First-principles data

Q: What does r2SCAN give for Am(CO3)F (P-62m)?
A: The magnetization M is 0.33 μ_B/atom.

Q: What does HSE06 give for PdFeBr5 (C2/c)?
A: The calculated E_g is 1.52 eV.

Task: estimate the PBEsol result for RbCsBr2F2 (I4mm) (at a pressure of 2 GPa).
Answer: lowest Γ-point phonon frequency excluding acoustic modes (imaginary reported as negative) 35.03 1/cm, relative permittivity ε_r (electronic contribution, averaged over directions) 3.075, direction-averaged n(0) 1.754 and birefringence Δn (n_e − n_o) 0.438

Task: estimate the r2SCAN result for Li6TeS2 (I4/mmm).
Answer: closest Li–S contact distance 2.52 Å and closest Li–Te contact distance 2.71 Å

Q: What does r2SCAN+rVV10 with HSE06 band edges give for a Ba vacancy (V(Ba)) in CuYBaSe3 (Cmcm) (at the chemical potential limit most favorable to the defect) (remark: further charges may be stable)?
A: The formation energy with the Fermi level at midgap is 0.11 eV.

Task: estimate the r2SCAN+rVV10 result for ZrGaKCl6 (P4_2nm).
Answer: K 3p electron count per atom (filled states) 6.0, normalized first moment of the occupied K 3p projected density of states about the VBM -12.04 eV, Ga 4s electron count per atom (filled states) 1.9, normalized first moment of the occupied Ga 4s projected density of states about the VBM -2.26 eV, Ga 4p electron count per atom (filled states) 0.8 and Zr 4d electron count per atom (filled states) 2.4

Q: What does r2SCAN give for 119Sn Mössbauer spectroscopy of antifluorite SnMg2?
A: The Sn IS vs. CaSnO3 or SnO2 is 1.71 mm/s and the quadrupolar splitting for Sn is 0.00 mm/s.

Q: What does r2SCAN give for Sn2InCu2 (C2/c)?
A: The electric field gradient V_zz at Cu is -2.72 ×10²¹ V/m², the EFG asymmetry (Cu) is 0.13, the unsigned quadrupole coupling constant (QCC) of Cu is 14.5 MHz, the highest-frequency Cu NQR line is 7.25 MHz, the electric field gradient V_zz at In is 15.1 ×10²¹ V/m² and the EFG asymmetry (In) is 0.14.

Task: estimate the r2SCAN result for Al2NiFe (P4/mmm).
Answer: electric field gradient V_zz at Fe -1.70 ×10²¹ V/m², EFG asymmetry (Fe) 0.00, electric field gradient V_zz at Ni 1.70 ×10²¹ V/m², EFG asymmetry (Ni) 0.00, unsigned quadrupole coupling constant (QCC) of Ni 6.67 MHz and highest-frequency Ni NQR line 3.34 MHz

Task: estimate the r2SCAN+SOC result for Ag2BO2F (Cmcm).
Answer: thermopower S (undoped, a direction, 900 K) -599 uV/K, undoped thermopower at 900 K with ∇T along b -521 uV/K and intrinsic Seebeck coefficient along the c axis at 900 K -278 uV/K

Task: estimate the SevenNet-0+D3(BJ) (machine-learned potential) result for TiP2O6F2 (P-3) (at a pressure of 1.5 GPa) (remark: doubtful).
Answer: average volume per atom 12.2 Å³/atom

Q: What does r2SCAN give for Al2Ag2MgLa (P-3m1)?
A: The calculated E_g is 0.00 eV.

Task: estimate the HSE06+SOC result for holes in CuAu-ordered InAlAs2 (P-4m2).
Answer: Seebeck coefficient (1e+18 cm⁻³ doping, 600 K) 541 uV/K, Seebeck coefficient (1e+19 cm⁻³ doping, 600 K) 350 uV/K, Seebeck coefficient (1e+20 cm⁻³ doping, 600 K) 190 uV/K and Seebeck coefficient (1e+21 cm⁻³ doping, 600 K) 79 uV/K

Q: What does r2SCAN with HSE06 band edges give for interstitial Ge in Sr2GeO4 (Pna21) (in the growth that favours it most) (remark: further charges may be stable)?
A: The formation energy with the Fermi level at midgap is 3.09 eV.

Task: estimate the r2SCAN+U result for AgCoPO4 (P-1).
Answer: bulk modulus 92 GPa

Q: What does r2SCAN give for In6PtSr2 (P-3m1)?
A: The average volume per atom is 26.2 Å³/atom.